DFT results

According to hybrid DFT (HSE06), Ba2ThCu2Se5 (space group C2/m) has a cell volume V (20 atoms) of 540.0 Å³.
According to DFT (r2SCAN), orthorhombic copper tantalum oxide (CuTa₃O₈) (space group No. 72) has a cell volume V (48 atoms) of 535.2 Å³.
According to r2SCAN+rVV10, rhombohedral sodium magnesium indium telluride (Na₂MgIn₃Te₆) (space group No. 166) has a cell volume V (hexagonal axes) of 1055 Å³ and a number of atoms in the cell of 36.
At the r2SCAN+rVV10 level, Nb2CS MAX phase (space group P63/mmc) shows a cell volume V of 109.7 Å³ and a number of atoms in the cell of 8.
At the DFT (PBEsol) level, cubic iron palladium rhodium germanide (FePdRhGe) (space group No. 216) shows a cell volume V (Z = 4) of 217.0 Å³.
According to PET-OMAD-S (machine-learned potential), MgCd2ZnTe4 (space group R3m) has a cell volume V (hexagonal axes) of 1557 Å³, a number of formula units Z of 6 and a volume per atom of 32.43 Å³.
According to DFT (r2SCAN), hexagonal PbPt has a cell volume V of 89.76 Å³ and a number of atoms in the cell of 4.
At the SevenNet-l3i5 (machine-learned potential) level, Bi7O5F11 (space group C2) shows a cell volume V (Z = 2) of 710.0 Å³ and a volume per atom of 15.44 Å³.
According to DFT (PBEsol), trigonal Ag-Sn compound AgSn (space group No. 156) has a cell volume V of 85.40 Å³ and a number of formula units Z of 2.
According to MACE-MPA-0 (machine-learned potential), orthorhombic aluminum scandium nitride (AlSc₂N₃) (space group No. 71) has a cell volume V (12 atoms) of 126.1 Å³ and a volume per atom of 10.51 Å³.
According to PET-OMat-S (machine-learned potential), monoclinic lithium nickel zirconium sulfide (Li₂NiZrS₄) (space group No. 10) has a cell volume V of 137.7 Å³ and a number of atoms in the cell of 8.
According to DFT (r2SCAN), tetragonal strontium copper manganese oxide (Sr₂CuMnO₅) (space group No. 131) has a cell volume V of 438.1 Å³ and a number of formula units Z of 4.
At the DFT (PBE) level, trigonal zirconium titanium selenide (Zr₂TiSe₆) (space group No. 164) shows a cell volume V (9 atoms) of 194.9 Å³.
At the hybrid DFT (HSE06) level, pyrochlore Nb₂Cd₂O₇ shows a cell volume V (88 atoms) of 1116 Å³.
At the r2SCAN+rVV10 level, GdNiGa4 (space group Cmcm) shows a cell volume V of 402.2 Å³ and a number of atoms in the cell of 24.
According to DFT (r2SCAN), trigonal neodymium oxide (Nd₂O₃) (space group No. 164) has a cell volume V of 77.30 Å³, a number of atoms in the cell of 5 and a volume per atom of 15.46 Å³.
According to DFT (PBEsol), KHf2PbO6 (space group C2/c) has a cell volume V of 695.2 Å³, a number of atoms in the cell of 40 and a volume per atom of 17.38 Å³.
At the DFT (r2SCAN) level, trigonal Pd-Zn-Al compound Pd₅ZnAl₅ (space group No. 156) shows a cell volume V of 164.4 Å³ and a number of atoms in the cell of 11.
According to DFT (PBEsol), orthorhombic gold copper sulfide (AuCuS) (space group No. 63) has a cell volume V of 214.7 Å³ and a number of formula units Z of 4.
At the SCAN+rVV10 level, tetragonal Ni₂LuB₂C (space group No. 139) shows a cell volume V (Z = 2) of 123.0 Å³ and a volume per atom of 10.25 Å³.
According to DFT (PBEsol), trigonal B₂Al₂P₃As (space group No. 156) has a cell volume V (8 atoms) of 130.9 Å³.
According to hybrid DFT (HSE06), monoclinic Sb₃AlN₃As (space group No. 6) has a cell volume V (8 atoms) of 152.0 Å³.
At the SevenNet-0 (machine-learned potential) level, BaEr2NiO5 (space group Immm) shows a cell volume V of 246.7 Å³ and a number of atoms in the cell of 18.
According to SevenNet-0 (machine-learned potential), tetragonal hafnium vanadium oxide (HfVO₄) (space group No. 119) has a cell volume V (12 atoms) of 154.0 Å³.
According to optB86b-vdW, orthorhombic lithium thallium chloride (Li₂TlCl₃) (space group No. 71) has a cell volume V of 266.4 Å³ and a number of atoms in the cell of 12.
According to DFT (r2SCAN), cubic Pd-Fe compound PdFe₁₅ (space group No. 221) has a cell volume V (Z = 1) of 192.3 Å³.
According to MACE-MPA-0 (machine-learned potential), monoclinic Hf₂SrBa₃Se₆S₂ (space group No. 5) has a cell volume V of 931.8 Å³ and a number of atoms in the cell of 28.
At the DFT (PBEsol) level, zinc blende BSb shows a cell volume V of 146.3 Å³ and a number of atoms in the cell of 8.
At the DFT (r2SCAN) level, Ba2ScTaS6 (space group R-3m) shows a cell volume V (hexagonal axes) of 1474 Å³ and a number of formula units Z of 6.
According to r2SCAN+U, tetragonal beryllium chromium fluoride (Be₂CrF₆) (space group No. 87) has a cell volume V (36 atoms) of 513.0 Å³.
At the Stillinger-Weber (force field) level, tetragonal HgZn₄SeTe₄ (space group No. 82) shows a cell volume V of 562.2 Å³ and a number of formula units Z of 2.
At the PET-OMAD-S (machine-learned potential) level, VWCO (space group R3m) shows a cell volume V (hexagonal axes, 12 atoms) of 119.4 Å³.